CdBeTe2 (Pca21); derived from a search for surface states (r2SCAN+rVV10) (remark: may differ on a face or cut of like energy); share of the crystal's semilocal gap that the face keeps 100 %